Simulation summary

chalcopyrite silver indium ditelluride, XPS In 3d5/2 signal by HSE06 hybrid DFT -> electron binding energy with the valence band edge Ev taken as zero 441.76 eV
Ti₂NbMo₃ (Cmmm) by r2SCAN meta-GGA -> ΔEf -0.05 eV per atom
ZnC₄N₂H₄I₂ (P2₁/m) by r²SCAN+rVV10 -> conduction-band density-of-states effective mass 4.0 mₑ, 300 K effective density of conduction-band states NC 2e+20 cm^-3, energy separation to the next conduction band 0.20 eV, hole effective mass mp* 2.4 mₑ, valence-band density-of-states effective mass 6.0 mₑ, effective density of states for holes at T = 300 K 3.6e+20 cm^-3
RhNb₂O₇ (P4₂/mnm) by r²SCAN+rVV10 -> ΔEf -2.27 eV per atom
Nd₂MgRuO₆ (P2₁/c) by r2SCAN meta-GGA -> conduction-band density-of-states effective mass 7.9 mₑ, 300 K effective density of conduction-band states NC 5.6e+20 cm^-3, energy separation to the next conduction band of the same spin 0.00 eV, separation between Ec↑ and Ec↓ 1.87 eV, hole effective mass mp* 4.3 mₑ, valence-band density-of-states effective mass 8.1 mₑ
Ti₃Fe₂In (P4/mmm) by r2SCAN meta-GGA -> mean ε2 over 800–2500 nm (interband only, no Drude term) 29
NiSnF4 (C2) by r²SCAN+U+rVV10 -> D_calc 5.10 g/cm^3
NaSr3CdAsS3 (R3m) by r2SCAN meta-GGA -> compression modulus 47 GPa
Sr₂NiAuAs₂ (P6̄m2) by r2SCAN meta-GGA -> size of the Ni NMR quadrupolar coupling CQ 5.12 MHz, Ni NQR frequency ν_NQR (highest line) 2.56 MHz
Ga(SeH)Se (Pna2₁) by r2SCAN meta-GGA -> energy above hull (E_hull) 13 meV per atom, crystal binding energy relative to isolated atoms 2.99 eV per atom, D_calc 4.20 g/cm^3
LaAu9Zn3 (C2/m) by r2SCAN meta-GGA -> nearest-neighbour Au–Zn distance 2.60 Å, shortest Zn–Zn distance 2.67 Å, nearest-neighbour La–Au distance 3.23 Å
huntite-type holmium aluminium borate by r2SCAN meta-GGA (remark: signs depend on the cell's orientation) -> piezoelectric coefficient e11 0.94 C/m², piezoelectric coefficient e14 -0.34 C/m²